Calculated properties

Calculations on Y6Rh2Te3S (C2/m) with r2SCAN+rVV10 yield an elastic stiffness C44 of 40.2 GPa, an elastic stiffness C55 of 42.7 GPa, an elastic stiffness C66 of 36.3 GPa, an elastic stiffness C15 of -10.8 GPa, an elastic stiffness C25 of 12.5 GPa and an elastic stiffness C35 of -0.4 GPa.
With r²SCAN, we obtain for Cu2GaSe3 (Imm2) an elastic stiffness C11 of 108 GPa, an elastic stiffness C12 of 40.9 GPa, an elastic stiffness C13 of 63.4 GPa, an elastic stiffness C22 of 114 GPa, an elastic stiffness C23 of 59.7 GPa and an elastic stiffness C33 of 92.8 GPa.
Calculations on Ca2Ga2Si (C2/m) with r²SCAN yield an elastic stiffness C46 of -6.1 GPa.
Calculations on Ba3Ir2Sn4 (C2/m) with r²SCAN yield an elastic stiffness C46 of -1.3 GPa.